Simulation summary

When Ti4NiGaN2 in P-6m2 is calculated with PBEsol+DMFT, the electronic heat capacity coefficient γ is 15.968 mJ/(mol K²). We ran PBEsol+DMFT on AgCuAuI2Br2 in P-4 (SL with (m, n) = (2, 2)) and found that its electronic heat capacity coefficient γ is 18.760 mJ/(mol K²). We ran PBEsol+DMFT on NiAu5 in Cmmm and found that its electronic heat capacity coefficient γ is 12.108 mJ/(mol K²). When BaSrCuO2Se in I4/mmm (under biaxial strain of +1.5% in the (001) plane) is calculated with PBEsol+DMFT, the electronic heat capacity coefficient γ is 4.956 mJ/(mol K²). When the (010) FeGaGe surface in Fddd (8.5 Å slab) is calculated with PBEsol+DMFT, the electronic heat capacity coefficient γ is 42.03 mJ/(mol K²). We ran PBEsol+DMFT on Sc3Ru2Ga in P4/mmm (under biaxial strain of -1% in the (001) plane) and found that its electronic heat capacity coefficient γ is 7.620 mJ/(mol K²). We ran PBEsol+DMFT on Lu2Rh2Sb in Immm and found that its electronic heat capacity coefficient γ is 4.625 mJ/(mol K²). When rutile vanadium dioxide (VO2) in P42/mnm is calculated with PBEsol+DMFT, the electronic heat capacity coefficient γ is 17.448 mJ/(mol K²). We ran PBEsol+DMFT on LuNi5 in P6/mmm and found that its electronic heat capacity coefficient γ is 37.704 mJ/(mol K²). When Ir2PtNi in I-4m2 (under biaxial strain of +0.75% in the (001) plane) is calculated with PBEsol+DMFT, the electronic heat capacity coefficient γ is 15.092 mJ/(mol K²). We ran PBEsol+DMFT on Zr2PdAuGa2 in P3m1 (ordered, space group P3m1, 50% unlike pairs) and found that its electronic heat capacity coefficient γ is 7.944 mJ/(mol K²). In experiments on unstrained TiN (Fm-3m), the Sommerfeld coefficient is 2.5 mJ/(mol K²) (low-temperature specific heat). We ran PBEsol+DMFT on rock-salt titanium nitride (TiN) (under biaxial strain of +1% in the (001) plane) and found that its electronic heat capacity coefficient γ is 2.382 mJ/(mol K²). When FeV in Pm-3m (-3% biaxial strain in the (001) plane) is calculated with PBEsol+DMFT, the electronic heat capacity coefficient γ is 21.34 mJ/(mol K²). When La4CuO7 in C2/m (-1.6% uniaxial strain along [100]) is calculated with PBEsol+DMFT, the electronic heat capacity coefficient γ is 2.44 mJ/(mol K²). When the (010) CoSn4 surface in Ccce (5.7 Å slab) is calculated with PBEsol+DMFT (remark: doubtful: the k-mesh, or the interpolation on it, may be too coarse), the electronic heat capacity coefficient γ is 16.280 mJ/(mol K²). When Co4Ir2Ni3 in C2/m is calculated with PBEsol+DMFT, the electronic heat capacity coefficient γ is 79.758 mJ/(mol K²). We ran PBEsol+DMFT on VNbCSn in P-6m2 and found that its electronic heat capacity coefficient γ is 6.544 mJ/(mol K²). When the (100) Ti5In2Bi surface in I4/mmm (4.2 Å slab) is calculated with PBEsol+DMFT, the electronic heat capacity coefficient γ is 28.840 mJ/(mol K²). We ran PBEsol+DMFT on Y2AlCo2Ir in C2/m and found that its electronic heat capacity coefficient γ is 15.642 mJ/(mol K²). When Pd3In in R-3m is calculated with PBEsol+DMFT, the electronic heat capacity coefficient γ is 4.848 mJ/(mol K²). When TiIr in Pm-3m is calculated with PBEsol+DMFT, the electronic heat capacity coefficient γ is 9.406 mJ/(mol K²). When Au3Ni4Si in P4/mmm (at 9 GPa) is calculated with PBEsol+DMFT, the electronic heat capacity coefficient γ is 17.304 mJ/(mol K²). We ran PBEsol+DMFT on Ti2InN in P63/mmc (under biaxial strain of -0.8% in the (10-10) plane) and found that its electronic heat capacity coefficient γ is 7.684 mJ/(mol K²). When Co4Ni in Immm is calculated with PBEsol+DMFT, the electronic heat capacity coefficient γ is 66.95 mJ/(mol K²). When MoB2 (phase not stated) is measured, the Sommerfeld coefficient is 3.39 mJ/(mol K²). When alpha-MoB2 in P6/mmm is calculated with PBEsol+DMFT, the electronic heat capacity coefficient γ is 4.080 mJ/(mol K²). We ran PBEsol+DMFT on L12 TiIr3 (at 5 GPa) and found that its electronic heat capacity coefficient γ is 6.792 mJ/(mol K²). When B2 TiAu (at 5 GPa) is calculated with PBEsol+DMFT, the electronic heat capacity coefficient γ is 12.934 mJ/(mol K²). We ran PBEsol+DMFT on SrRu2SiP in I4mm and found that its electronic heat capacity coefficient γ is 5.345 mJ/(mol K²). We ran PBEsol+DMFT on ZnNi5 in P-62m and found that its electronic heat capacity coefficient γ is 79.62 mJ/(mol K²). We ran PBEsol+DMFT on L12 Ni3Co in Pm-3m (under biaxial strain of +0.8% in the (001) plane) and found that its electronic heat capacity coefficient γ is 108.60 mJ/(mol K²). We ran PBEsol+DMFT on a film with its surfaces parallel to the (001) planes of ScNbGe (≈7-Å-thick layer, indices in the ordered crystal's lattice basis) and found that its electronic heat capacity coefficient γ is 6.927 mJ/(mol K²). We ran PBEsol+DMFT on RuCu4 in R-3m and found that its electronic heat capacity coefficient γ is 10.390 mJ/(mol K²).